Calculated properties

Compound; Symmetry; Method; Remark; Result
Sc3ZnO; Pm-3m, #221; r2SCAN meta-GGA; -; formation energy from the elements -1.5 eV/atom
Mg30CdCoO32; P4/mmm, #123; r2SCAN+U; the magnetic order is undecided; net magnetic moment μ 0.0 μ_B/atom